DFT results

Crystal; Symmetry; Method; (ρλ)_max (worst transport axis) [×10⁻¹⁶ Ω m²]
Al₄Au₆Ba; P1, #1; r2SCAN meta-GGA; 33.5
Ba₂Si₃; Cmcm, #63; r2SCAN meta-GGA; 146
Ga₂PdIrTi₂; P6̄m2, #187; r2SCAN meta-GGA; 18.1
In₄PdRh₂; I4/mmm, #139; r2SCAN meta-GGA; 19.1